Calculated properties

* cubic BaZrO3 (110) on monoclinic AlWO4 (20-1): r²SCAN+rVV10 with HSE06 band edges valence band offset ΔE_v (positive if lower in AlWO4) -0.17 eV, conduction band offset ΔE_c (positive if lower in AlWO4) 2.18 eV
* melt-quenched amorphous Si31Ca3.4O65.5: r²SCAN+rVV10 (remark: a learned potential made the glass; the cells have voids) specific mass 2.32 g/cm3
* Mg3Pd6Zn [P21/m, No. 11]: r²SCAN 4d orbital population per Pd atom (occupied states) 9.6, centroid of the occupied Pd 4d PDOS (E_F = 0) -2.94 eV, 3d orbital population per Zn atom (occupied states) 10, centroid of the occupied Zn 3d PDOS (E_F = 0) -7.27 eV
* AgAcPb2Se4 [I4/mmm]: r²SCAN E_form -1.06 eV per atom
* In3TeCl7 [Cm, No. 8]: r²SCAN+rVV10 barycentre of the filled part of the Te 5p band referenced to the valence band edge E_v -0.94 eV, 3p orbital population per Cl atom (occupied states) 5.4, barycentre of the filled part of the Cl 3p band referenced to the valence band edge E_v -2.44 eV
* Cr3MnNi12 [P4/mmm, No. 123]: r²SCAN with spin–orbit coupling spin magnetization μ₀M 0.95 T
* Ti3NbPd [C2/m, No. 12]: r²SCAN hyperbolic bandwidth 0.00 eV, mean ε2 over 800–2500 nm (interband only, no Drude term) 59
* Li2TiCl6 [R-3]: HSE06+D3 lowest zone-centre optic mode frequency (negative when imaginary) 93.27 cm^-1
* MgP2 [P43212, No. 96]: r²SCAN bulk-to-shear modulus ratio 2.35, longitudinal elastic wave velocity (v_l) 6.64 km s⁻¹, S-wave velocity V_S 3.46 km s⁻¹, average elastic wave velocity v_m 3.87 km s⁻¹, Θ_D 405 K, lower limit of lattice thermal conductivity 0.93 W/(m K)
* 4H-SiC (0001)/Hf2Ga interface: r²SCAN with HSE06 band edges (remark: this method failed its lab check) n-type barrier height 0.96 eV, p-type barrier height 2.17 eV
* La2Cu5Ga3 [Ibam, No. 72]: r²SCAN absorptive part of the interband relative permittivity at 0.5 eV 112, absorptive part of the interband relative permittivity at 0.75 eV 58, absorptive part of the interband relative permittivity at 1 eV 39, absorptive part of the interband relative permittivity at 1.25 eV 28, absorptive part of the interband relative permittivity at 1.5 eV 18, absorptive part of the interband relative permittivity at 2 eV 12
* Cd2Ge2As3P [C2, No. 5], H_i, in the growth that favours it most: r²SCAN+rVV10 with HSE06 band edges defect formation energy at mid-gap 1.29 eV
* Sr2HfBiO6 [P21/c, No. 14]: r²SCAN E_form -2.76 eV per atom
* ZrNbRe2 [P4/mmm, No. 123], +1.12% shear strain between [100] and [001]: HSEsol lowest zone-centre optic mode frequency (negative when imaginary) 129.9 cm^-1
* β-BaCu4S3 (010)/tetragonal LaOCl (001): r²SCAN+rVV10 ideal work of separation (W_sep) 0.328 J/m^2, minimum interfacial distance 3.03 Å, dipole potential step across the interface -0.222 eV
* WCoP2 [P63/mmc, No. 194]: r²SCAN ρ_a(300 K) 32 μΩ-cm, electrical resistivity along the c axis at 300 K 20 μΩ-cm